According to r2SCAN, O6 Pd1 V2 (space group C2/c) has an electron Frohlich coupling of 1.21, an electron polaron binding of 105 meV, an electron polaron mass of 2.5 m_e, a hole Frohlich coupling of 1.20, a hole polaron binding of 104 meV and a hole polaron mass of 2.7 m_e. At the r2SCAN+rVV10 and r2SCAN level, Ag2 Ge1 Te3 (space group Cmc2_1) shows an electron Frohlich coupling of 0.068, an electron polaron binding of 1.2 meV, an electron polaron mass of 0.065 m_e, a hole Frohlich coupling of 0.153 and a hole polaron binding of 2.8 meV.